First-principles data

r²SCAN predicts that ε-FeSi (at 12 GPa) has a lowest q = 0 optical phonon frequency ν_opt (minus sign if imaginary) of 244.2 1/cm.
SevenNet-0 (machine-learned potential) predicts that Na2NbO3F (space group I4mm) has a lowest q = 0 optical phonon frequency ν_opt (minus sign if imaginary) of -54.04 1/cm.